Calculated properties

## P4/mmm TiAl(101) on Fm-3m Al(111)
r2SCAN+rVV10 results
work of separation (WoS): 3.22 J/m^2
minimum interfacial distance: 2.77 Å
ΔΦ (TiAl relative to Al): 0.305 eV

## tetragonal ZnSiAs<sub>2</sub>(100) covered by B3 BeTe(100), fit 4
r2SCAN+rVV10 results
interfacial separation energy per unit area: 2.48 J/m^2
minimum distance across the interface: 2.22 Å